Calculated properties

C30H18F4 [P-1, No. 2] | r2SCAN+rVV10 | energy above hull: 221 meV/atom | cohesive energy: 5.45 eV/atom | density: 1.54 g/cm³